Within r2SCAN, Nb<sub>3</sub>Sb<sub>2</sub>Te<sub>5</sub> in I-43m is found to have an isochoric molar heat capacity at 50 K of 76 J/(mol K), an isochoric molar heat capacity at 100 K of 169 J/(mol K), an isochoric molar heat capacity at 200 K of 224 J/(mol K), an isochoric molar heat capacity at 298 K of 237 J/(mol K), an isochoric molar heat capacity at 600 K of 246 J/(mol K) and an isochoric molar heat capacity at 1000 K of 248 J/(mol K).
strontium hydroxide (Sr(OH)2) in Pnma was studied in r2SCAN, where its isochoric molar heat capacity at 50 K equals 14.5 J/(mol K), its isochoric molar heat capacity at 100 K equals 39.0 J/(mol K), its isochoric molar heat capacity at 200 K equals 68.5 J/(mol K), its isochoric molar heat capacity at 298 K equals 83.0 J/(mol K), its isochoric molar heat capacity at 600 K equals 99.5 J/(mol K) and its isochoric molar heat capacity at 1000 K equals 107.0 J/(mol K). Experimentally, it has a heat capacity of 74.9 J/(mol K) (298 K).
Within r2SCAN, tantalum manganese phosphide (TaMnP) in Pnma is found to have an isochoric molar heat capacity at 50 K of 13.2 J/(mol K), an isochoric molar heat capacity at 100 K of 34.5 J/(mol K), an isochoric molar heat capacity at 200 K of 57.6 J/(mol K), an isochoric molar heat capacity at 298 K of 65.7 J/(mol K), an isochoric molar heat capacity at 600 K of 72.3 J/(mol K) and an isochoric molar heat capacity at 1000 K of 73.8 J/(mol K).
strontium lanthanum rhodium oxide (Sr<sub>3</sub>LaRhO<sub>6</sub>) in R-3c was studied in r2SCAN, where its isochoric molar heat capacity at 50 K equals 45 J/(mol K), its isochoric molar heat capacity at 100 K equals 116 J/(mol K), its isochoric molar heat capacity at 200 K equals 198 J/(mol K), its isochoric molar heat capacity at 298 K equals 233 J/(mol K), its isochoric molar heat capacity at 600 K equals 263 J/(mol K) and its isochoric molar heat capacity at 1000 K equals 270 J/(mol K).
yttrium niobium sulfide (YNb<sub>3</sub>S<sub>6</sub>) in P6<sub>3</sub>/mcm was studied in r2SCAN, where its isochoric molar heat capacity at 50 K equals 31 J/(mol K), its isochoric molar heat capacity at 100 K equals 99 J/(mol K), its isochoric molar heat capacity at 200 K equals 185 J/(mol K), its isochoric molar heat capacity at 298 K equals 216 J/(mol K), its isochoric molar heat capacity at 600 K equals 241 J/(mol K) and its isochoric molar heat capacity at 1000 K equals 246 J/(mol K).
SrHgGeSe<sub>4</sub> in Ama2 was studied in r²SCAN+rVV10, where its isochoric molar heat capacity at 50 K equals 79.1 J/(mol K), its isochoric molar heat capacity at 100 K equals 128.8 J/(mol K), its isochoric molar heat capacity at 200 K equals 159.6 J/(mol K), its isochoric molar heat capacity at 298 K equals 167.3 J/(mol K), its isochoric molar heat capacity at 600 K equals 172.9 J/(mol K) and its isochoric molar heat capacity at 1000 K equals 173.6 J/(mol K).
Within r2SCAN, K<sub>2</sub>MgMo<sub>2</sub>O<sub>8</sub>·2H<sub>2</sub>O in P-1 is found to have an isochoric molar heat capacity at 50 K of 68 J/(mol K), an isochoric molar heat capacity at 100 K of 158 J/(mol K), an isochoric molar heat capacity at 200 K of 258 J/(mol K), an isochoric molar heat capacity at 298 K of 314 J/(mol K), an isochoric molar heat capacity at 600 K of 391 J/(mol K) and an isochoric molar heat capacity at 1000 K of 426 J/(mol K).
Within r²SCAN+rVV10, alpha-beryllium iodide (BeI2) is found to have an isochoric molar heat capacity at 50 K of 34.5 J/(mol K), an isochoric molar heat capacity at 100 K of 47.1 J/(mol K), an isochoric molar heat capacity at 200 K of 60.9 J/(mol K), an isochoric molar heat capacity at 298 K of 67.2 J/(mol K), an isochoric molar heat capacity at 600 K of 72.6 J/(mol K) and an isochoric molar heat capacity at 1000 K of 74.1 J/(mol K). In the lab, BeI2 (phase not stated) shows a heat capacity of 16.48 cal/(mol K) (298.15 K).
nickel scandium gallium oxide (NiScGaO<sub>4</sub>) in Imma was studied in r²SCAN+U, where its isochoric molar heat capacity at 50 K equals 11.2 J/(mol K), its isochoric molar heat capacity at 100 K equals 44.8 J/(mol K), its isochoric molar heat capacity at 200 K equals 101.5 J/(mol K), its isochoric molar heat capacity at 298 K equals 132.3 J/(mol K), its isochoric molar heat capacity at 600 K equals 161.7 J/(mol K) and its isochoric molar heat capacity at 1000 K equals 169.4 J/(mol K).
Within r2SCAN, AuVS2 in P63/mmc is found to have an isochoric molar heat capacity at 50 K of 22.4 J/(mol K), an isochoric molar heat capacity at 100 K of 43.6 J/(mol K), an isochoric molar heat capacity at 200 K of 73.6 J/(mol K), an isochoric molar heat capacity at 298 K of 85.6 J/(mol K), an isochoric molar heat capacity at 600 K of 96.0 J/(mol K) and an isochoric molar heat capacity at 1000 K of 98.4 J/(mol K).
Within r2SCAN, yttrium copper sulfide (YCuS<sub>2</sub>) in P2<sub>1</sub>2<sub>1</sub>2<sub>1</sub> is found to have an isochoric molar heat capacity at 50 K of 28.8 J/(mol K), an isochoric molar heat capacity at 100 K of 59.6 J/(mol K), an isochoric molar heat capacity at 200 K of 85.2 J/(mol K), an isochoric molar heat capacity at 298 K of 92.4 J/(mol K), an isochoric molar heat capacity at 600 K of 98.0 J/(mol K) and an isochoric molar heat capacity at 1000 K of 99.2 J/(mol K).
HfNH in F-43m was studied in r2SCAN, where its isochoric molar heat capacity at 50 K equals 9.3 J/(mol K), its isochoric molar heat capacity at 100 K equals 19.5 J/(mol K), its isochoric molar heat capacity at 200 K equals 32.7 J/(mol K), its isochoric molar heat capacity at 298 K equals 42.0 J/(mol K), its isochoric molar heat capacity at 600 K equals 59.7 J/(mol K) and its isochoric molar heat capacity at 1000 K equals 68.1 J/(mol K).